Calculated properties

tetragonal PbTl4Te3 (I4/mcm) by r²SCANh → E_form -0.43 eV/atom
cubic Ir6Sc2B (Fm-3m) by TM → E_form -0.72 eV/atom
cubic HgRbCsTe (F-43m) by HSE06 → E_form -0.83 eV/atom
monoclinic FeMn2 (C2/c) by LDA (remark: doubtful: it includes the strain energy of another functional's geometry) → E_form -0.12 eV/atom
triclinic AmCr2F12 (P-1) by r²SCAN+U+rVV10 → E_form -2.87 eV/atom
tetragonal Cs4OBrI (I4mm) by SCAN+rVV10 → E_form -1.69 eV/atom
orthorhombic SnLiNaS2 (Cmc2_1) by rev-vdW-DF2 → E_form -0.89 eV/atom
monoclinic IrLaCaGe2 (C2/m) by r²SCAN → E_form -0.84 eV/atom
HfTaTi2N4 (Cmmm) by PET-OMAD-S (machine-learned potential) → E_form -1.75 eV/atom
tetragonal Ir9V2Ti (P4/mmm) by r²SCAN → E_form -0.63 eV/atom
Y3Ni2Al3O12 (R-3) by r²SCAN → E_form -2.95 eV/atom
hexagonal FrCmTe2 (P6_3/mmc) by r²SCAN+rVV10 → E_form -1.54 eV/atom
triclinic FeBaH2P3O11 (P1) by r²SCAN+U → E_form -2.37 eV/atom
epsilon-SnCu3 (Cmcm) by optB88-vdW → E_form 0.03 eV/atom; vs measured: SnCu3 (ε): formation enthalpy = -30 kJ/mol
rhombohedral CdPd2La (R-3m) by HSE06 → E_form -0.83 eV/atom
monoclinic CrTlLi2F6 (C2/c) by r²SCAN+U → E_form -2.89 eV/atom